According to HSE06, PtSnTe in Pca2₁ has a total spin moment of 0.00 μB per formula unit.

According to PBEsol+SOC, BaCoCu2O4 in P4/mmm (remark: another spin order may be lower) has a net moment of 1.78 μB/formula unit.

At the r2SCAN level, YCo₂BeSi in P4/mmm shows a net moment per formula unit of 0.00 μB.

At the r2SCAN+rVV10 level, MgHf₄S₈ in F-43m shows a magnetic moment of 0.00 μB/formula unit.

According to r2SCAN, Li₂Ge₂(AsO₆)(AsO₄) in R3 has a net magnetisation per formula unit of 0.00 μB.

At the r2SCAN level, ErIr3B2 in P6/mmm (remark: 4f moments left out) shows a total magnetic moment of 0.00 μB/formula unit.

At the r2SCANh level, Ca₂Ti₂MnO₈ in C2/m (remark: another spin order may be lower) shows a M_tot of 3.00 μB per formula unit.

At the r2SCAN+rVV10 level, Li₂BeSiO₄ in I-4 shows a net magnetic moment of 0.00 μB per formula unit.